First-principles data

At the MS2 level, MnMoN2 [No. 187] (remark: not the ground state) shows a M_tot of 3.05 μB per formula unit.

According to PBE, CoCO3 [R-3c] (remark: in its own antiferromagnetic order) has a total spin moment of 0.00 μB/formula unit.

According to PBE, B2 TiAu (remark: another spin order may be lower) has a total spin moment of 0.95 μB per formula unit.

At the PBEsol level, InAlCuO4 [No. 160] (remark: another spin order may be lower) shows a total magnetic moment of 0.99 μB/formula unit.

At the r²SCAN level, Tl2Cd3Te4 [No. 72] shows a net moment per formula unit of 0.00 μB.

At the r2SCAN+D4 level, Ta8Al [No. 139] shows a net moment per formula unit of 0.00 μB.

At the r²SCAN level, ZnAl6GeP8 [No. 31] shows a magnetic moment of 0.00 μB per formula unit.

At the r²SCAN level, RbAgHfF6 [No. 9] shows a total spin moment of 0.00 μB per formula unit.